CoAg (P-6m2) was studied in r2SCAN (remark: doubtful; another spin order may be lower), where its total magnetic moment equals 1.80 μB/formula unit.